Calculations on Ba3Ru2O7 in Cmmm, orthorhombic with DFT-r2SCAN yield a magnetic ordering (Curie) temperature of 231 K, a MFA critical temperature Tc of 627 K, a Curie-Weiss temperature θCW of 627 K and a width of the magnon spectrum of 431 meV.

With r2SCAN+U, we obtain for BaCu(SeO3)2 in Pmn2_1, orthorhombic a magnetic ordering (Curie) temperature of 5.8 K, a MFA critical temperature Tc of 14 K, a Curie-Weiss temperature θCW of 14 K, a width of the magnon spectrum of 14 meV, a spin stiffness D of 17 meV Å² and an exchange stiffness of 0.04 pJ/m.

With DFT-r2SCAN, we obtain for Na4ReO5 in P-1, triclinic a magnetic ordering (Curie) temperature of 29 K, a MFA critical temperature Tc of 49 K, a Curie-Weiss temperature θCW of 49 K, a width of the magnon spectrum of 47 meV, a spin stiffness D of 73 meV Å² and an exchange stiffness of 0.25 pJ/m.

Calculations on Fr2FeF6 in I4/mmm, tetragonal with r2SCAN+U yield a magnetic ordering (Curie) temperature of 0.79 K, a MFA critical temperature Tc of 1.2 K, a Curie-Weiss temperature θCW of 1.2 K, a width of the magnon spectrum of 0.46 meV, a spin stiffness D of 0.75 meV Å² and an exchange stiffness of 0.01 pJ/m.

With DFT-r2SCAN, we obtain for RbCoTc2O8 in P-3, trigonal a magnetic ordering (Curie) temperature of 119 K, a MFA critical temperature Tc of 247 K, a Curie-Weiss temperature θCW of 247 K and a width of the magnon spectrum of 96 meV.

With DFT-r2SCAN, we obtain for CrV2O6 in P42/mnm a magnetic ordering (Curie) temperature of 480 K, a MFA critical temperature Tc of 664 K, a Curie-Weiss temperature θCW of 142 K and a width of the magnon spectrum of 1000 meV.

With DFT-r2SCAN, we obtain for MgPdRh2O6 in Cmmm, orthorhombic a magnetic ordering (Curie) temperature of 192 K, a MFA critical temperature Tc of 246 K, a Curie-Weiss temperature θCW of 246 K and a width of the magnon spectrum of 245 meV.

Calculations on BaNiF5 in P2_12_12_1, orthorhombic with r2SCAN+U yield a magnetic ordering (Curie) temperature of 18 K, a MFA critical temperature Tc of 41 K, a Curie-Weiss temperature θCW of 41 K, a width of the magnon spectrum of 42 meV, a spin stiffness D of 31 meV Å² and an exchange stiffness of 0.13 pJ/m.

With r2SCAN+U+rVV10, we obtain for CrF5 in C2/c a magnetic ordering (Curie) temperature of 10 K, a MFA critical temperature Tc of 14 K, a Curie-Weiss temperature θCW of 14 K, a width of the magnon spectrum of 13 meV, a spin stiffness D of 24 meV Å² and an exchange stiffness of 0.13 pJ/m.

Calculations on Ge2MoO6 in C2/c, monoclinic with r2SCAN+U yield a magnetic ordering (Curie) temperature of 22 K, a MFA critical temperature Tc of 60 K, a Curie-Weiss temperature θCW of 60 K, a width of the magnon spectrum of 31 meV, a spin stiffness D of 22 meV Å² and an exchange stiffness of 0.15 pJ/m.

Calculations on TiNi4Pt3 in I4/mmm, tetragonal with DFT-r2SCAN yield a magnetic ordering (Curie) temperature of 33 K, a MFA critical temperature Tc of 43 K and a width of the magnon spectrum of 257 meV.

With DFT-r2SCAN, we obtain for Ag2IrF8 in C2/m, monoclinic a magnetic ordering (Curie) temperature of 115 K, a MFA critical temperature Tc of 226 K, a Curie-Weiss temperature θCW of 126 K and a width of the magnon spectrum of 382 meV.

With DFT-r2SCAN, we obtain for Ba3Mn2ScO9 in P6_3/mmc, hexagonal a magnetic ordering (Curie) temperature of 130 K, a MFA critical temperature Tc of 217 K, a Curie-Weiss temperature θCW of 217 K and a width of the magnon spectrum of 81 meV.

With DFT-r2SCAN, we obtain for Ba3CaPt2O9 in P-3m1, trigonal a magnetic ordering (Curie) temperature of 226 K, a MFA critical temperature Tc of 341 K, a Curie-Weiss temperature θCW of 341 K and a width of the magnon spectrum of 383 meV.

Calculations on CaNi2O4 in Pbcm, orthorhombic with r2SCAN+U yield a magnetic ordering (Curie) temperature of 55 K, a MFA critical temperature Tc of 83 K, a Curie-Weiss temperature θCW of 83 K, a width of the magnon spectrum of 88 meV, a spin stiffness D of 77 meV Å² and an exchange stiffness of 0.88 pJ/m.

Calculations on V5Co in Cmmm, orthorhombic with DFT-r2SCAN yield a magnetic ordering (Curie) temperature of 172 K and a MFA critical temperature Tc of 235 K.

With r2SCAN+U, we obtain for SnVO4 in Cmmm, orthorhombic a magnetic ordering (Curie) temperature of 22 K, a MFA critical temperature Tc of 62 K, a Curie-Weiss temperature θCW of 62 K, a width of the magnon spectrum of 72 meV, a spin stiffness D of 31 meV Å² and an exchange stiffness of 0.19 pJ/m.

Calculations on Nb6VGa in Pm-3, cubic with DFT-r2SCAN yield a magnetic ordering (Curie) temperature of 201 K, a MFA critical temperature Tc of 288 K, a Curie-Weiss temperature θCW of 288 K and a width of the magnon spectrum of 257 meV.

With DFT-r2SCAN, we obtain for Ba3Sc2O7 in I4/mmm, tetragonal a magnetic ordering (Curie) temperature of 265 K, a MFA critical temperature Tc of 368 K, a Curie-Weiss temperature θCW of 367 K and a width of the magnon spectrum of 1080 meV.

With r2SCAN+rVV10, we obtain for C26H24CoN2O12 in P-1, triclinic a magnetic ordering (Curie) temperature of 0.12 K, a MFA critical temperature Tc of 0.30 K, a Curie-Weiss temperature θCW of 0.30 K and a width of the magnon spectrum of 0.10 meV.

With DFT-r2SCAN, we obtain for SnTaV2O8 in Cmmm, orthorhombic a magnetic ordering (Curie) temperature of 101 K, a MFA critical temperature Tc of 217 K, a Curie-Weiss temperature θCW of 217 K and a width of the magnon spectrum of 143 meV.

With DFT-r2SCAN, we obtain for Co2AuZn3 in Cmmm, orthorhombic a magnetic ordering (Curie) temperature of 389 K, a MFA critical temperature Tc of 505 K, a Curie-Weiss temperature θCW of 505 K and a width of the magnon spectrum of 332 meV.

Calculations on SrMn(PO4)2 in P-3, trigonal with r2SCAN+U yield a magnetic ordering (Curie) temperature of 3.4 K, a MFA critical temperature Tc of 7.1 K, a Curie-Weiss temperature θCW of 7.1 K and a width of the magnon spectrum of 1.8 meV.

With DFT-r2SCAN, we obtain for MnFeSi2 in P4/mmm, tetragonal a magnetic ordering (Curie) temperature of 258 K, a MFA critical temperature Tc of 339 K, a Curie-Weiss temperature θCW of 339 K and a width of the magnon spectrum of 381 meV.